First-principles data

Compound  Symmetry  Functional  Result
tetragonal CuHg2BS4  I-4  r2SCAN  unit cell volume 308.2 Å³; number of formula units Z 2
TiAgCuAl  P4mm  PBEsol  unit cell volume 58.88 Å³; number of formula units Z 1
orthorhombic SrLaAuTe3  Pnma  r²SCAN+rVV10  unit cell volume (Z = 4) 771.6 Å³
CdIn2SnSb4  Cm  PBEsol  unit cell volume 552.1 Å³; number of formula units Z 2
orthorhombic Cs2LiGaP2  Ibam  rev-vdW-DF2  unit cell volume 645.6 Å³; number of atoms in the cell 24
ilmenite-type ZnSnO3  R-3  PBEsol  unit cell volume (hexagonal axes, 30 atoms) 343.6 Å³
tetragonal ErVO4  I41/a  r2SCAN  unit cell volume 275.5 Å³; number of formula units Z 4
tetragonal VFeCo4Ga2  I41/amd  r2SCAN  unit cell volume 369.6 Å³; number of atoms in the cell 32